Ru₃Cu₄Co (Amm2) | DFT-r2SCAN | calculated band gap: 0.00 eV
Tm₂Al₃Si₂ (C2/m), (010) slab, Tm₂Al₃Si₂ termination above Tm₂Al₃Si₂ | DFT-r2SCAN | outer atoms move out from slab middle (Si): 0.16 Å | outer atoms move out from slab middle (Tm): 0.01 Å
CaLa₂Au₃ (P4/mmm) | DFT-r2SCAN | reflectance (450 nm): 37 % | reflectance (550 nm): 65 % | reflectance (633 nm): 63 % | reflectance (650 nm): 62 %
CsSrTaO4 (P21/m) | r2SCAN shifted to the HSE06 gap | onset of direct absorption at 1 per μm: 6.02 eV | calculated onset above band gap: 0.43 eV | onset of direct absorption at 10 per μm: 7.00 eV | direct absorption at 589 nm: 0.00 per μm | efficiency of an ideal solar cell 0.5 μm thick by direct absorption: 0.0 %